Simulation summary

tetragonal potassium borohydride was studied in DFT (r2SCAN), where its cell volume equals 143.5 Å³ and its number of formula units Z equals 2.

Y$_{2}$InN$_{3}$ (P$\bar{3}$m1, #164) was studied in PET-OMAD-S (machine-learned potential), where its cell volume (12 atoms) equals 164.4 Å³.

Cu$_{3}$Pd (R$\bar{3}$m, #166) was studied in hybrid DFT (HSE06), where its cell volume (hexagonal axes, 12 atoms) equals 156.0 Å³.

Within rev-vdW-DF2, TlSb (C2/m) is found to have a cell volume (Z = 4) of 255.4 Å³.

Pt$_{2}$Si$_{2}$SO$_{5}$ (Cm, #8) was studied in rVV10, where its cell volume equals 293.0 Å³ and its number of atoms in the cell equals 20.

ZrTaNb (I4mm, #107) was studied in DFT (r2SCAN), where its cell volume equals 118.4 Å³ and its number of atoms in the cell equals 6.

Within vdW-DF-cx, hcp Re (P63/mmc) is found to have a cell volume of 29.24 Å³ and a number of atoms in the cell of 2.

Within r2SCAN+rVV10, Ta$_{8}$Mo$_{4}$AsSe$_{23}$ (Cm, #8) is found to have a cell volume of 1550 Å³ and a number of formula units Z of 2.

Within DFT (r2SCAN), Zr$_{4}$RhAl (I422, #97) is found to have a cell volume of 242.4 Å³ and a number of atoms in the cell of 12.

Within MS-B86bl, BaCa$_{4}$Cd (P4/mmm, #123) is found to have a cell volume (Z = 1) of 258.2 Å³ and a volume per atom of 43.04 Å³.

Al$_{2}$Se$_{5}$ (I4/m, #87) was studied in SevenNet-0 (machine-learned potential), where its cell volume (14 atoms) equals 369.5 Å³.

phosphorus oxynitride (P3$_{2}$, #145) was studied in DFT (r2SCAN), where its cell volume (Z = 3) equals 100.5 Å³.

Within PET-MAD-S 1.6 (machine-learned potential), TiAgCu4 (F-43m) is found to have a cell volume (Z = 4) of 314.1 Å³ and a volume per atom of 13.09 Å³.

Within DFT (r2SCAN), Sc$_{4}$As$_{2}$Se$_{3}$ (C2/m, #12) is found to have a cell volume (Z = 2) of 419.5 Å³ and a volume per atom of 23.30 Å³.

Sr2TeSe (P4/mmm) was studied in r2SCAN+rVV10, where its cell volume (4 atoms) equals 121.9 Å³.

HfVNb2N4 (P2/m) was studied in PET-OMat-S (machine-learned potential), where its cell volume equals 85.73 Å³, its number of atoms in the cell equals 8 and its volume per atom equals 10.72 Å³.

Within r2SCAN+rVV10, KAgAuP$_{3}$ (Cc, #9) is found to have a cell volume of 505.2 Å³ and a number of formula units Z of 4.

MgIr$_{3}$ (Imm2, #44) was studied in DFT (r2SCAN), where its cell volume (Z = 2) equals 115.1 Å³.

Within DFT-LDA, ZrTi$_{2}$NbSi$_{8}$ (Pmm2, #25) is found to have a cell volume of 173.0 Å³ and a number of atoms in the cell of 12.

Within DFT (r2SCAN), RhAl$_{5}$ (P$\bar{6}$2m, #189) is found to have a cell volume (6 atoms) of 89.30 Å³.

Within DFT (r2SCAN), Rh$_{2}$SnSb (Pmn2$_{1}$, #31) is found to have a cell volume (8 atoms) of 148.2 Å³ and a volume per atom of 18.53 Å³.

Within DFT (r2SCAN), calcium zinc oxysulfide (Pca2$_{1}$, #29) is found to have a cell volume (Z = 4) of 282.9 Å³ and a volume per atom of 17.68 Å³.

Ag$_{3}$Te$_{2}$Cl$_{2}$ (C2/m, #12) was studied in r2SCAN+rVV10, where its cell volume equals 345.7 Å³, its number of atoms in the cell equals 14 and its volume per atom equals 24.69 Å³.

Within DFT (r2SCAN), La2Co3CuGe4 (P-4m2) is found to have a cell volume of 173.1 Å³ and a number of formula units Z of 1.